Ru Σ7(21-30) GB + B / GGA-PBE / segregation energy E_seg: -2.01 eV per solute / strengthening/embrittling energy (positive if embrittling): -0.429 eV per solute / energy of segregation of the least tightly bound solute: -2.01 eV / eGB: 0.380 Å